DFT-PBEsol predicts that SnPt2Rh (space group P4/mmm) (+2.4% uniaxial deformation along [110], cell otherwise fixed) has a minimum optical phonon frequency ω_min at the Γ point (imaginary modes negative) of 94.31 cm^-1.
WC predicts that BaLa2SnO6 (space group R-3) has a m_e* of 0.48 m_0.